First-principles data

| formula | symmetry | method | DOS at the Fermi level [per eV per atom] |
|---|---|---|---|
| Ag4MgPd5 | P4/mmm | r2SCAN | 0.21 |
| Al3AuBa2Zn4 | P-4m2 | r2SCAN | 0.42 |
| Pd2Sr3 | P4/mbm | r2SCAN | 0.20 |
| Mn2Pd8S | Immm | r2SCAN | 0.36 |
| Fe3Nb2Ni | P63/mmc | r2SCAN | 0.93 |
| Ca4MgRh | C2/c | r2SCAN | 0.64 |
| CuFe2NiPt4 | P4mm | r2SCAN | 0.64 |
| InNb6Si | Pm-3 | r2SCAN | 1.30 |
| NbV4Ru5 | P4/mmm | r2SCAN | 0.85 |
| Ca6Pd2Sn | Immm | r2SCAN | 0.42 |
| In2Ni3Sr | P6/mmm | r2SCAN | 0.33 |
| Bi2CaPd5 | Immm | r2SCAN | 0.47 |